Computed values

Ru2As3Bi (space group Pm) by PET-MAD-S 1.6 (machine-learned potential) -> volume of the conventional unit cell (6 atoms) 112.1 Å³
Ag<sub>2</sub>PS<sub>3</sub> (space group C2/m, monoclinic) by r2SCAN+D4 -> unit cell volume (24 atoms) 496.6 Å³
SrIrRhO<sub>6</sub> (space group P312, trigonal) by MACE-MPA-0 (machine-learned potential) -> cell volume 130.8 Å³, number of formula units Z 1
chalcopyrite LiAlTe<sub>2</sub> by HSE06 -> unit cell volume (16 atoms) 480.0 Å³
PbCuO<sub>2</sub> (space group Imma, orthorhombic) by r2SCAN+U -> unit-cell volume 228.0 Å³, number of atoms in the cell 16, volume per atom 14.25 Å³
Mg<sub>5</sub>Ni<sub>6</sub>Al (space group Immm, orthorhombic) by MACE-MPA-0 (machine-learned potential) -> unit cell volume 330.2 Å³, number of atoms in the cell 24
MnCrRh<sub>2</sub>O<sub>6</sub> (space group P1, triclinic) by r2SCAN+U -> volume of the conventional unit cell (Z = 1) 102.9 Å³
Ga<sub>2</sub>TeS<sub>4</sub> (space group C2/m, monoclinic) by LDA -> volume of the conventional unit cell (14 atoms) 305.0 Å³
Hg<sub>3</sub>S<sub>2</sub>Se (space group P3m1, trigonal) by r2SCAN+D4 -> unit-cell volume (6 atoms) 161.2 Å³
Li<sub>2</sub>CaI<sub>4</sub> (space group P4<sub>1</sub>22, tetragonal) by r2SCAN+rVV10 -> volume of the conventional unit cell (28 atoms) 964.9 Å³
InGa<sub>5</sub>Se<sub>6</sub> (space group Cm, monoclinic) by PBE+D3(BJ) -> volume of the conventional unit cell (24 atoms) 608.0 Å³
GeSi<sub>2</sub> (space group P-3m1, trigonal) by PBEsol -> unit-cell volume (Z = 2) 125.1 Å³
BeTi<sub>3</sub>B<sub>6</sub>O<sub>16</sub> (space group R3m, rhombohedral) by r2SCAN+U -> volume of the conventional unit cell (hexagonal axes) 633.4 Å³, number of formula units Z 3
La2TiPd3Sn4 (space group P-4m2) by r2SCAN -> unit cell volume 231.0 Å³, number of formula units Z 1
Hf<sub>5</sub>Sb<sub>4</sub> (space group I4/m, tetragonal) by r2SCAN -> unit cell volume (Z = 2) 453.6 Å³
KNaLi<sub>4</sub>Sb<sub>2</sub> (space group R-3m, rhombohedral) by r2SCAN+rVV10 -> volume of the unit cell (hexagonal axes) 540.0 Å³, number of formula units Z 3
Rb<sub>4</sub>RuS<sub>4</sub> (space group P-43m, cubic) by PET-OMat-S (machine-learned potential) -> unit cell volume 308.6 Å³, number of formula units Z 1
Y<sub>2</sub>GeS (space group I-42d, tetragonal) by BEEF-vdW -> unit cell volume 514.2 Å³, number of formula units Z 4
CeCoSi<sub>2</sub> (space group Cmcm, orthorhombic) by r2SCAN -> cell volume V 265.6 Å³, number of formula units Z 4
Li<sub>2</sub>NiIn (space group F-43m, cubic) by SevenNet-0 (machine-learned potential) -> cell volume (16 atoms) 243.3 Å³
FeGe<sub>3</sub>O<sub>8</sub> (space group P2/m, monoclinic) by r2SCAN+U -> unit cell volume (12 atoms) 114.8 Å³
Ba<sub>2</sub>MgAg<sub>6</sub>Al (space group R-3m, rhombohedral) by r2SCAN -> volume of the unit cell (hexagonal axes, Z = 3) 780.0 Å³
FeNi2Ge (space group Fm-3m) by LDA -> cell volume 176.4 Å³, number of atoms in the cell 16
PtIn (space group C2/m) by r2SCAN -> cell volume (20 atoms) 377.4 Å³